First-principles data

Within PET-MAD, harmonic, on a structure that the potential relaxed and DFT didn't, TaW₂N₅ (Pbca) is found to have an upper-to-lower edge frequency ratio of the lowest phonon band gap (machine-learning potential, 1 if no gap) of 1.06, a zero-point energy from a machine-learned potential of 83.0 meV atom⁻¹ and a vibrational entropy at 298 K from a machine-learning potential of 128.0 J/(mol K).
Ba3YInSb4 (Pnma) was studied in PET-MAD, harmonic, on a structure that the potential relaxed and DFT didn't, where its upper-to-lower edge frequency ratio of the lowest phonon band gap (machine-learning potential, 1 if no gap) equals 1.08, its zero-point energy from a machine-learned potential equals 17.4 meV atom⁻¹ and its vibrational entropy at 298 K from a machine-learning potential equals 425.7 J/(mol K).
Within PET-OMat, harmonic, on a structure that the potential relaxed and DFT didn't, Y4FeAs4O (I4mm) is found to have an upper-to-lower edge frequency ratio of the lowest phonon band gap (machine-learning potential, 1 if no gap) of 1, a zero-point energy from a machine-learned potential of 31.9 meV atom⁻¹ and a vibrational entropy at 298 K from a machine-learning potential of 335 J/(mol K).
Within PET-MAD, harmonic, on a structure that the potential relaxed and DFT didn't, Sr₅Sn₂Ge (Ima2) is found to have an upper-to-lower edge frequency ratio of the lowest phonon band gap (machine-learning potential, 1 if no gap) of 1.2, a zero-point energy from a machine-learned potential of 18.0 meV atom⁻¹ and a vibrational entropy at 298 K from a machine-learning potential of 367.2 J/(mol K).
Within a learned potential, harmonic, on a structure that the potential relaxed and DFT didn't, defect chalcopyrite CdGa₂S₄ is found to have an upper-to-lower edge frequency ratio of the lowest phonon band gap (machine-learning potential, 1 if no gap) of 1.25, a zero-point energy from a machine-learned potential of 41.5 meV atom⁻¹ and a vibrational entropy at 298 K from a machine-learning potential of 206.5 J/(mol K). In the lab, it shows a standard entropy of 226.1 J/(mol K) (298 K, heat capacity integration).
Zr₂GeN₄ (Pnma) was studied in PET-MAD, harmonic, on a structure that the potential relaxed and DFT didn't, where its upper-to-lower edge frequency ratio of the lowest phonon band gap (machine-learning potential, 1 if no gap) equals 1, its zero-point energy from a machine-learned potential equals 73.6 meV atom⁻¹ and its vibrational entropy at 298 K from a machine-learning potential equals 122.5 J/(mol K).
Ca₂Rh₃In (R3̄m) was studied in a learned potential, harmonic, on a structure that the potential relaxed and DFT didn't, where its upper-to-lower edge frequency ratio of the lowest phonon band gap (machine-learning potential, 1 if no gap) equals 1, its zero-point energy from a machine-learned potential equals 26.7 meV atom⁻¹ and its vibrational entropy at 298 K from a machine-learning potential equals 220.8 J/(mol K).
Sr₃Ga₃TaSi₂O₁₄ (P321) was studied in a learned potential, harmonic, on a structure that the potential relaxed and DFT didn't, where its upper-to-lower edge frequency ratio of the lowest phonon band gap (machine-learning potential, 1 if no gap) equals 1.03, its zero-point energy from a machine-learned potential equals 75.1 meV atom⁻¹ and its vibrational entropy at 298 K from a machine-learning potential equals 448 J/(mol K).
Within a learned potential, harmonic, on a structure that the potential relaxed and DFT didn't, CuScO₂ (R3̄m) is found to have an upper-to-lower edge frequency ratio of the lowest phonon band gap (machine-learning potential, 1 if no gap) of 1, a zero-point energy from a machine-learned potential of 64.8 meV atom⁻¹ and a vibrational entropy at 298 K from a machine-learning potential of 81.6 J/(mol K).
Within a learned potential, harmonic, on a structure that the potential relaxed and DFT didn't, ZnBe₂Si₃N₆ (Cm) is found to have an upper-to-lower edge frequency ratio of the lowest phonon band gap (machine-learning potential, 1 if no gap) of 1.06, a zero-point energy from a machine-learned potential of 108.9 meV atom⁻¹ and a vibrational entropy at 298 K from a machine-learning potential of 112 J/(mol K).
Within a learned potential, harmonic, on a structure that the potential relaxed and DFT didn't, GdZnSi (P-6m2) is found to have an upper-to-lower edge frequency ratio of the lowest phonon band gap (machine-learning potential, 1 if no gap) of 1.52, a zero-point energy from a machine-learned potential of 33.4 meV atom⁻¹ and a vibrational entropy at 298 K from a machine-learning potential of 99.9 J/(mol K).
Na₃BiO₄ (P2/c) was studied in a learned potential, harmonic, on a structure that the potential relaxed and DFT didn't, where its upper-to-lower edge frequency ratio of the lowest phonon band gap (machine-learning potential, 1 if no gap) equals 1, its zero-point energy from a machine-learned potential equals 54.8 meV atom⁻¹ and its vibrational entropy at 298 K from a machine-learning potential equals 178.4 J/(mol K).
Within a learned potential, harmonic, on a structure that the potential relaxed and DFT didn't, Tb₂MgGeO₆ (P2₁/c) (element: Ge) is found to have an upper-to-lower edge frequency ratio of the lowest phonon band gap (machine-learning potential, 1 if no gap) of 1.07, a zero-point energy from a machine-learned potential of 67.8 meV atom⁻¹, a vibrational entropy at 298 K from a machine-learning potential of 184 J/(mol K), a Ge-projected average phonon frequency ⟨ω⟩ (ML potential) of 293 cm^-1 and a single-axis rms vibrational amplitude of germanium at 298 K with a machine learning interatomic potential of 0.053 Å.
Within PET-MAD, harmonic, on a structure that the potential relaxed and DFT didn't, Pb₂ZrO₅ (P2₁/c) is found to have an upper-to-lower edge frequency ratio of the lowest phonon band gap (machine-learning potential, 1 if no gap) of 1.03, a zero-point energy from a machine-learned potential of 53.2 meV atom⁻¹ and a vibrational entropy at 298 K from a machine-learning potential of 201.6 J/(mol K).
Within PET-MAD, harmonic, on a structure that the potential relaxed and DFT didn't, LaHf₃As₄ (P6₃/mmc) is found to have an upper-to-lower edge frequency ratio of the lowest phonon band gap (machine-learning potential, 1 if no gap) of 1.2, a zero-point energy from a machine-learned potential of 26.2 meV atom⁻¹ and a vibrational entropy at 298 K from a machine-learning potential of 300.8 J/(mol K).
Ga₄O₅ (C2/m) was studied in PET-MAD, harmonic, on a structure that the potential relaxed and DFT didn't, where its upper-to-lower edge frequency ratio of the lowest phonon band gap (machine-learning potential, 1 if no gap) equals 1, its zero-point energy from a machine-learned potential equals 67.8 meV atom⁻¹ and its vibrational entropy at 298 K from a machine-learning potential equals 170.1 J/(mol K).
Within a learned potential, harmonic, on a structure that the potential relaxed and DFT didn't, CaTi₂O₅ (C2/c) is found to have an upper-to-lower edge frequency ratio of the lowest phonon band gap (machine-learning potential, 1 if no gap) of 1, a zero-point energy from a machine-learned potential of 71.5 meV atom⁻¹ and a vibrational entropy at 298 K from a machine-learning potential of 132.8 J/(mol K).
Within a learned potential, harmonic, on a structure that the potential relaxed and DFT didn't, NaBaO₃ (C2/m) is found to have an upper-to-lower edge frequency ratio of the lowest phonon band gap (machine-learning potential, 1 if no gap) of 2.21, a zero-point energy from a machine-learned potential of 48.7 meV atom⁻¹ and a vibrational entropy at 298 K from a machine-learning potential of 136.0 J/(mol K).
Sc₂GaN₃ (Imm2) was studied in PET-MAD, harmonic, on a structure that the potential relaxed and DFT didn't, where its upper-to-lower edge frequency ratio of the lowest phonon band gap (machine-learning potential, 1 if no gap) equals 1, its zero-point energy from a machine-learned potential equals 71.7 meV atom⁻¹ and its vibrational entropy at 298 K from a machine-learning potential equals 96.6 J/(mol K).
Within a learned potential, harmonic, on a structure that the potential relaxed and DFT didn't, Ag3CuZnBeSi2Se7S (P1) is found to have an upper-to-lower edge frequency ratio of the lowest phonon band gap (machine-learning potential, 1 if no gap) of 1.09, a zero-point energy from a machine-learned potential of 36.1 meV atom⁻¹ and a vibrational entropy at 298 K from a machine-learning potential of 560 J/(mol K).
Hf₂NbFe (P3̄m1) was studied in PET-OMat, harmonic, on a structure that the potential relaxed and DFT didn't, where its upper-to-lower edge frequency ratio of the lowest phonon band gap (machine-learning potential, 1 if no gap) equals 1, its zero-point energy from a machine-learned potential equals 25.3 meV atom⁻¹ and its vibrational entropy at 298 K from a machine-learning potential equals 153.2 J/(mol K).
double perovskite La₂MgGeO₆ was studied in a learned potential, harmonic, on a structure that the potential relaxed and DFT didn't, where its upper-to-lower edge frequency ratio of the lowest phonon band gap (machine-learning potential, 1 if no gap) equals 1.01, its zero-point energy from a machine-learned potential equals 65.9 meV atom⁻¹ and its vibrational entropy at 298 K from a machine-learning potential equals 195 J/(mol K).
AgCdBeInTe₄ (I4̄) was studied in a learned potential, harmonic, on a structure that the potential relaxed and DFT didn't, where its upper-to-lower edge frequency ratio of the lowest phonon band gap (machine-learning potential, 1 if no gap) equals 1.09, its zero-point energy from a machine-learned potential equals 27.5 meV atom⁻¹ and its vibrational entropy at 298 K from a machine-learning potential equals 330.4 J/(mol K).
Within a learned potential, harmonic, on a structure that the potential relaxed and DFT didn't, Hf5Nb3 (Immm) is found to have an upper-to-lower edge frequency ratio of the lowest phonon band gap (machine-learning potential, 1 if no gap) of 1, a zero-point energy from a machine-learned potential of 20.6 meV atom⁻¹ and a vibrational entropy at 298 K from a machine-learning potential of 340.8 J/(mol K).
InTi₄N₅ (R3̄m) was studied in PET-MAD, harmonic, on a structure that the potential relaxed and DFT didn't, where its upper-to-lower edge frequency ratio of the lowest phonon band gap (machine-learning potential, 1 if no gap) equals 1.06, its zero-point energy from a machine-learned potential equals 69.0 meV atom⁻¹ and its vibrational entropy at 298 K from a machine-learning potential equals 177 J/(mol K).
TaCO4 (P42/mnm) was studied in PET-MAD, harmonic, on a structure that the potential relaxed and DFT didn't, where its upper-to-lower edge frequency ratio of the lowest phonon band gap (machine-learning potential, 1 if no gap) equals 1.14, its zero-point energy from a machine-learned potential equals 94.3 meV atom⁻¹ and its vibrational entropy at 298 K from a machine-learning potential equals 108.6 J/(mol K).
Ca₄P₂Se (I4̄2d) was studied in PET-MAD, harmonic, on a structure that the potential relaxed and DFT didn't, where its upper-to-lower edge frequency ratio of the lowest phonon band gap (machine-learning potential, 1 if no gap) equals 1, its zero-point energy from a machine-learned potential equals 33.2 meV atom⁻¹ and its vibrational entropy at 298 K from a machine-learning potential equals 219.8 J/(mol K).
Within PET-OMat, harmonic, on a structure that the potential relaxed and DFT didn't, Pt3AgO (Pm) is found to have an upper-to-lower edge frequency ratio of the lowest phonon band gap (machine-learning potential, 1 if no gap) of 1.27, a zero-point energy from a machine-learned potential of 35.4 meV atom⁻¹ and a vibrational entropy at 298 K from a machine-learning potential of 179.5 J/(mol K).
Na₅Mn₂AlF₁₂ (P1̄) was studied in a learned potential, harmonic, on a structure that the potential relaxed and DFT didn't, where its upper-to-lower edge frequency ratio of the lowest phonon band gap (machine-learning potential, 1 if no gap) equals 1.03, its zero-point energy from a machine-learned potential equals 48.6 meV atom⁻¹ and its vibrational entropy at 298 K from a machine-learning potential equals 506 J/(mol K).
Within PET-MAD, harmonic, on a structure that the potential relaxed and DFT didn't, Zr₂GeO₆ (C2/c) is found to have an upper-to-lower edge frequency ratio of the lowest phonon band gap (machine-learning potential, 1 if no gap) of 1, a zero-point energy from a machine-learned potential of 73.9 meV atom⁻¹ and a vibrational entropy at 298 K from a machine-learning potential of 150.3 J/(mol K).
ScC₃Bi₄ (P3) was studied in PET-MAD, harmonic, on a structure that the potential relaxed and DFT didn't, where its upper-to-lower edge frequency ratio of the lowest phonon band gap (machine-learning potential, 1 if no gap) equals 1, its zero-point energy from a machine-learned potential equals 72.3 meV atom⁻¹ and its vibrational entropy at 298 K from a machine-learning potential equals 278.4 J/(mol K).
Hf₁₆Nb₁₇Ge₁₅ (Cm) was studied in a learned potential, harmonic, on a structure that the potential relaxed and DFT didn't, where its upper-to-lower edge frequency ratio of the lowest phonon band gap (machine-learning potential, 1 if no gap) equals 1, its zero-point energy from a machine-learned potential equals 31.8 meV atom⁻¹ and its vibrational entropy at 298 K from a machine-learning potential equals 1570 J/(mol K).